Calculated properties

Mg2Ti3O8 (space group P63mc) | r2SCAN+rVV10 | unit cell volume: 280.5 Å³ | number of formula units Z: 2
SbAsS3 (space group Pna21) | r2SCAN+D4 | unit cell volume: 541.6 Å³ | number of formula units Z: 4
SrAs2O6 (space group P-31m) | DFT (r2SCAN) | unit cell volume: 112.2 Å³ | number of atoms in the cell: 9 | volume per atom: 12.47 Å³
Ba2CaHf3O9 (space group Amm2) | DFT (PBE) | unit cell volume (30 atoms): 440.7 Å³
SrMgO2 (space group I41/amd) | PBEsol+D3(BJ) | unit cell volume (16 atoms): 210.7 Å³
SrSn5 (space group P6/mmm) | DFT (r2SCAN) | unit cell volume (Z = 1): 172.3 Å³
Mg2Cd5ZnO8 (space group P4mm) | rev-vdW-DF2 | unit cell volume: 223.6 Å³ | number of atoms in the cell: 16
Cs2CaYBr6 (space group P-6m2) | r2SCAN+rVV10 | unit cell volume: 721.6 Å³ | number of formula units Z: 2
Be3Cu5S6Se2 (space group P3m1) | MACE-MPA-0 (machine-learned potential) | unit cell volume: 279.0 Å³ | number of atoms in the cell: 16
Ag5AsBr2 (space group R-3m) | DFT (PBEsol) | unit cell volume (hexagonal axes, Z = 3): 533.3 Å³ | volume per atom: 22.22 Å³
Sr2CrRuO6 (space group P4/mbm) | DFT (r2SCAN) | unit cell volume: 233.8 Å³ | number of formula units Z: 2 | volume per atom: 11.69 Å³
CoAlSi (space group Pnma) | DFT (PBEsol) | unit cell volume (12 atoms): 155.8 Å³
RuPt3Ni4Ge4 (space group P3m1) | PET-OMat-S (machine-learned potential) (remark: doubtful: it relaxed to a cell whose proportions differ from the given one's by over 8%) | unit cell volume (Z = 1): 173.5 Å³
Ca3Cu2O4Cl2 (space group I4/mmm) | r2SCAN+U | unit cell volume: 318.1 Å³ | number of formula units Z: 2
Pd3Te2 (space group Ia-3d) | DFT (r2SCAN) | unit cell volume: 885.2 Å³ | number of formula units Z: 8 | volume per atom: 22.13 Å³
Ba4Ta2O9 (space group P63/m) | SevenNet-l3i5 (machine-learned potential) | unit cell volume: 549.7 Å³ | number of formula units Z: 2
Nb3IrPt2 (space group P4/mmm) | DFT (r2SCAN) | unit cell volume: 96.42 Å³ | number of formula units Z: 1
PdSeI2 (space group P21/m) | r2SCAN+D3(BJ) | unit cell volume: 226.2 Å³ | number of formula units Z: 2
CoPd3 (space group P-6m2) | DFT (r2SCAN) | unit cell volume: 56.44 Å³ | number of atoms in the cell: 4
Mn2Fe5In (space group I4/mmm) | DFT (PBEsol) | unit cell volume: 188.7 Å³ | number of formula units Z: 2
Zr2SnS2Se4 (space group P3m1) | DFT-LDA | unit cell volume: 207.5 Å³ | number of atoms in the cell: 9
ZnBe2N2 (space group I4/mmm) | r2SCAN+rVV10 | unit cell volume (Z = 2): 100.0 Å³
LiGaSi2O6 (space group P21/c) | DFT (r2SCAN) | unit cell volume: 402.8 Å³ | number of formula units Z: 4
InPO4 (indium phosphate) (space group I41/amd) | DFT (r2SCAN) | unit cell volume (24 atoms): 264.0 Å³
MoSi2 (molybdenum disilicide) (space group Cmcm) | DFT-LDA | unit cell volume (12 atoms): 160.1 Å³
La5Bi4As (space group Immm) | DFT (PBEsol) | unit cell volume: 675.8 Å³ | number of atoms in the cell: 20
La8IrAg2 (space group C2/m) | DFT (r2SCAN) | unit cell volume (Z = 2): 681.3 Å³
SbGaSe2Te (space group R3m) | SevenNet-0+D3(BJ) (machine-learned potential) | unit cell volume (hexagonal axes): 380.3 Å³ | number of formula units Z: 3
CdIn4Br6 (space group P4/mnc) | r2SCAN+rVV10 | unit cell volume: 665.9 Å³ | number of atoms in the cell: 22
BaSrTiZrO6 (space group F-43m) | rigid-ion Morse (force field) | unit cell volume: 537.5 Å³ | number of formula units Z: 4 | volume per atom: 13.44 Å³
AlBN2 (space group Amm2) | rVV10 | unit cell volume (Z = 6): 267.0 Å³
AlSb (space group F-43m) | DFT (PBE) | unit cell volume: 241.3 Å³ | number of formula units Z: 4